crystal; space group; case; theory; result
TiBi; P4/nmm; -; r2SCAN+rVV10; "Ti-3d N(E_F) per eV per Ti atom 0.94; Bi-6s N(E_F) per eV per Bi atom 0.027; Bi-6p N(E_F) per eV per Bi atom 0.33"
CaMg3Al8; P3m1, #156; -; DFT (r2SCAN); "400–700 nm absorption cross section per volume of a sphere in water in the small-particle limit 7.4 μm²/μm³; 700–1350 nm absorption cross section per volume of a sphere in water in the small-particle limit 2.0 μm²/μm³"
VMo3O11F; P1, #1; -; r2SCAN+U with the gap of HSE06, with independent particles; "extinction coefficient k of the film at 248 nm 1.51; 248 nm refractive index (RI) of the film 3.01"
monoclinic double perovskite strontium gadolinium tantalate; -; -; DFT (r2SCAN); "opposite-spin valence band edge below the VBM 0.23 eV; opposite-spin conduction band edge above the CBM 0.22 eV"
monolayer SnSe2 on 1T-TaSe2; -; -; r2SCAN+rVV10; "unrelaxed work of separation W_sep 0.253 J/m²; vertical distance between the monolayer and the surface 3.391 angstrom; WF of the contact 4.829 eV"
KCoHfS3; P21/m; -; DFT (r2SCAN); "formation energy relative to the convex hull 0.0 meV per atom; E_coh 4.90 eV/atom; density 4.68 g/cm3; formation energy per atom including spin-orbit coupling -1.433 eV/atom"
CrNi3Pd; P-1, #2; -; DFT (r2SCAN); "nearest-neighbour spacing d(Ni–Ni) 2.47 angstrom; shortest Cr–Ni bond length 2.49 angstrom; shortest Ni–Pd bond length 2.56 angstrom"
La8Al3Ge9; C2/m; -; DFT (r2SCAN); "La-5d N(E_F) per eV per La atom 0.56; La-4f N(E_F) per eV per La atom 0.054; Al-3p N(E_F) per eV per Al atom 0.13; Ge-4s N(E_F) per eV per Ge atom 0.026; Ge-4p N(E_F) per eV per Ge atom 0.21"
SrAuSi; P63/mmc, #194; -; DFT-PBEsol; average volume per atom 24.0 Å^3/atom
Re4S4Te3Se; R3m, #160; -0.5% biaxial strain in the (0001) plane; PET-OMat-S (machine-learned potential); lowest optical phonon frequency at Γ (imaginary shown as negative) 87.94 cm⁻¹
Y2NiSnSe6; P21/m; -; r2SCAN+rVV10; average volume per atom 23.2 Å^3/atom
MgCu4In; F-43m, #216; on the lattice of YCu4In; revTPSS; density of states N(E) averaged over approximately E_F ± 0.2 eV 0.473 states/eV per atom